DFT results

r²SCAN predicts that TiHg (P4/mmm) has a cell volume (Z = 1) of 37.20 Å³. r2SCAN+D3(BJ) predicts that BaRuAs (P4/nmm) has a unit-cell volume (6 atoms) of 170.2 Å³ and a volume per atom of 28.37 Å³. SG4 gives Zn₄SeTe₂S (Cm) a unit cell volume of 386.9 Å³ and a number of formula units Z of 2. GGA-PBEsol gives Ta₂N (P3̄1m) a volume of the unit cell (9 atoms) of 118.1 Å³ and a volume per atom of 13.12 Å³. r2SCAN0 predicts that LaAuCdSb₂ (P3m1) has a unit cell volume (Z = 1) of 147.4 Å³. r²SCAN predicts that LaCuF6 (R-3) has a cell volume (hexagonal axes, 24 atoms) of 346.1 Å³. PBE+D3(BJ) predicts that In₂PAs (P4̄m2) has a cell volume of 108.2 Å³ and a number of formula units Z of 1. r²SCAN predicts that Y4Mn3Re3Ni2Si8 (I-42m) has a volume of the conventional unit cell (40 atoms) of 653.4 Å³. r²SCAN predicts that Ta₂NbAsN₂ (Amm2) has a unit cell volume (Z = 2) of 154.7 Å³. HSE predicts that cristobalite-type BAsO₄ has a unit cell volume (12 atoms) of 139.6 Å³. GGA-PBEsol predicts that Hf6Ga2N (P-3m1) has a unit-cell volume (9 atoms) of 159.2 Å³. r2SCAN+rVV10 gives CdZnSn₂N₄ (I4̄) a unit cell volume of 230.1 Å³ and a number of atoms in the cell of 16. PBE+D3(BJ) gives MoSSe (P6̄m2) a volume of the conventional unit cell (Z = 2) of 110.7 Å³. GGA-PBEsol gives ZnGePSb (Cc) a unit cell volume (16 atoms) of 375.7 Å³ and a volume per atom of 23.48 Å³. r²SCAN gives LiPdCuAu (P4/nmm) a unit cell volume (Z = 2) of 109.8 Å³. PET-OMAD-S+D3(BJ) (machine-learned potential) gives Bi₂S₂Te (C2/m) a cell volume V of 264.8 Å³ and a number of formula units Z of 2. MACE-MPA-0 (machine-learned potential) gives Al₄B₃P₃As₄ (R3m) a cell volume (hexagonal axes) of 773.8 Å³, a number of atoms in the cell of 42 and a volume per atom of 18.42 Å³. HSE predicts that K₄ZnSb₂ (R3̄m) has a cell volume V (hexagonal axes) of 913.9 Å³ and a number of formula units Z of 3. r2SCAN+rVV10 predicts that Y2TaTe5 (P63/mmc) has a cell volume V of 515.8 Å³ and a number of atoms in the cell of 16. DFT-LDA predicts that YGaN₂ (P4̄m2) has a unit cell volume of 56.23 Å³ and a number of atoms in the cell of 4. r²SCAN predicts that Ti₃SiC (Pm3̄m) has a conventional cell volume (Z = 1) of 69.60 Å³. r²SCAN predicts that YTa₆Ru₃ (P4/mmm) has a volume of the conventional unit cell (Z = 1) of 173.5 Å³. r²SCAN predicts that Hf3Ti2Ge3 (P63/mcm) has a unit cell volume of 281.4 Å³, a number of atoms in the cell of 16 and a volume per atom of 17.59 Å³. AM05 predicts that stannite-type Cu₂HgSnSe₄ has a unit-cell volume (16 atoms) of 401.3 Å³.